Simulation summary

Task: estimate the r²SCAN, from the elastic constants result for Cs12Pb11ZnBr24Cl12 in P1.
Answer: compressional wave speed in the polycrystal 2.37 km s⁻¹, vt (polycrystal) 1.23 km s⁻¹ and ΘD (elastic) 121 K